Task: estimate the HSE06+D3 result for tungsten molybdenum sulfide (WMo2S14) [C2, no. 5].
Answer: volume of the conventional unit cell (Z = 6) 2295 Å³ and volume per atom 22.50 Å³